r2SCAN gives cubic VAu [Pm-3m, cubic] a formation energy from the elements of -0.01 eV per atom.